DFT results

Al2In2P3As [R3m], +3% isotropic strain within the (0001) plane; optB86b-vdW; calculated E_g^dir 0.654 eV
Bi3In4(4 1 1) surface [I-43d]; r2SCAN; surface energy 0.35 J m⁻²